Computed values

We ran r2SCAN on NiPtSi₂ [P2₁/m] and found that its single-axis rms displacement u_rms (Ni, 298 K) is 0.075 Å, its single-axis rms displacement u_rms (Pt, 298 K) is 0.063 Å and its single-axis rms displacement u_rms (Si, 298 K) is 0.071 Å.

We ran r2SCAN on LaNiBC [P4/nmm] and found that its principal component of the electric field gradient at the lanthanum site is 8.38 ×10²¹ V/m², its La-site field-gradient asymmetry parameter is 0.00, its absolute value of the nuclear quadrupole coupling constant of lanthanum is 41.7 MHz, its highest ν_NQR(La) is 8.94 MHz, its principal component of the electric field gradient at the nickel site is 0.76 ×10²¹ V/m² and its Ni-site field-gradient asymmetry parameter is 0.00.

When Y-caesium tin iodide is calculated with HSE06+D3, the net magnetic moment μ is 0.00 μB per atom.

When RbCdSb [P6₃/mmc] is calculated with MACE-MPA-0+D3(BJ) (machine-learned potential), the Hill-averaged shear modulus G_H is 14.22 GPa, the isotropic Young's modulus in the Voigt–Reuss–Hill (VRH) scheme is 35.83 GPa, the C11 is 64.43 GPa, the C12 is 30.03 GPa, the C13 is 10.37 GPa and the C33 is 25.89 GPa.